formula & space group & system & method & result \\
\hline
Cs$_{3}$EuF$_{6}$ & No. 166 & - & r2SCAN & field gradient Vzz (F) 0.53 ×10²¹ V/m²; field gradient's asymmetry (F) 0.96 \\
MgNiO$_{3}$ & No. 148 & - & r²SCAN+U & shear modulus 102 GPa; Young's modulus 259 GPa \\
ZrSnSi$_{2}$O$_{8}$ & No. 82 & -1.5% biaxial strain parallel to (001) & HSE06+BSE & binding energy of the lowest direct exciton 0.625 eV; energy of the lowest bright exciton 4.365 eV; onset of strong absorption (10 per μm) 4.271 eV; reflectance at 589 nm 11.72 %; refractive index at 589 nm 2.041 \\
PbNi$_{2}$F$_{6}$ & No. 162 & - & r²SCAN+U & formation energy -2.4 eV/atom \\